DFT results

| crystal | symmetry | theory | magnetic moment [μB/formula unit] |
|---|---|---|---|
| Na2PtSe2 | Cmc21 | HSE06+D3 | 0.00 |